Simulation summary

PBEsol run on MoN4Nb2Ti [No. 25] finished: cell volume V = 79.72 Å³, number of formula units Z = 1
rSCAN run on GePtSiTi [No. 99] finished: volume of the conventional unit cell = 61.26 Å³, number of atoms in the cell = 4, volume per atom = 15.32 Å³
PBEsol run on CrAs2 [C2/m] finished: cell volume V (12 atoms) = 177.4 Å³
HSE06 run on Nb2GaC [R3m] finished: unit cell volume (hexagonal axes) = 171.0 Å³, number of atoms in the cell = 12
LDA run on rock-salt indium phosphide finished: cell volume V = 161.9 Å³, number of formula units Z = 4, volume per atom = 20.24 Å³
r²SCAN run on Tl2SnI6 [Fm-3m] finished: unit-cell volume (Z = 4) = 1493 Å³, volume per atom = 41.46 Å³
PBEsol run on Pt2CoAl [P4/mmm] finished: volume of the unit cell (Z = 1) = 53.86 Å³
PBEsol run on Hg3SSe2 [No. 9] finished: unit cell volume = 662.9 Å³, number of formula units Z = 4